{"compound": "zircon (ZrSiO₄)", "method": "r2SCAN", "electron self-trapping energy [eV]": 0.57}
{"compound": "Ba2YBiO6", "space_group": "R-3", "method": "r2SCAN", "electron self-trapping energy [eV]": 0.53, "depth of the electron polaron state below the conduction band minimum [eV]": 1.45}